Computed values

| Crystal | Symmetry | Case | Functional | Result |
|---|---|---|---|---|
| tetragonal Ag2 Ca1 Ge2 | No. 139 | - | r2SCAN | λ 0.30; Σλ_ν/λ for the three lowest phonon branches (ν = 1–3) 27 %; superconducting transition temperature 0.00 K; superconducting Tc from anisotropic theory 0.00 K; γ (with electron-phonon mass enhancement) 4.1 mJ/(K² mol of formula units); density of states at the Fermi level for both spins 0.27 per eV per atom |
| anatase TiO2 | - | Ti-site Fe (FeTi) | HSE06 | (1-/2-) charge transition level above the VBM 3.52 eV; (1-/2-) charge transition level below the CBM 0.16 eV |
| tetragonal Ca2 S4 Se1 Zn3 | No. 119 | - | PBEsol | me* 0.25 m0 |
| Mg5Si2O8F2 | P21/c | holes | HSE06 + spin-orbit coupling | Seebeck coefficient at 600 K and a carrier concentration of 1e+18 cm⁻³ 758 uV/K; Seebeck coefficient at 600 K and a carrier concentration of 1e+19 cm⁻³ 560 uV/K; Seebeck coefficient at 600 K and a carrier concentration of 1e+20 cm⁻³ 362 uV/K; Seebeck coefficient at 600 K and a carrier concentration of 1e+21 cm⁻³ 164 uV/K |